First-principles data

Crystal; Space group; Method; Result
VIrRhCo; P2/m; HSE06; "conventional cell volume (Z = 1) 49.89 Å³; volume per atom 12.47 Å³"
Ti₃IrGa₅; P6̄2m; PBEsol; "cell volume V 138.8 Å³; number of formula units Z 1"
AgCd₂InSe₄; Cm; r2SCAN; "volume of the conventional unit cell (16 atoms) 456.2 Å³; volume per atom 28.51 Å³"
AlGa₃Te₆; R3̄; SG4; "conventional cell volume (hexagonal axes) 780.8 Å³; number of formula units Z 3"